{"compound": "brownmillerite Sr₂Co₂O₅", "space_group": "Ima2", "method": "r2SCAN+U", "formation enthalpy [eV/atom]": -2.08}
{"compound": "GeMoO₅", "space_group": "P2₁/c", "method": "r2SCAN+rVV10", "formation enthalpy [eV/atom]": -1.95}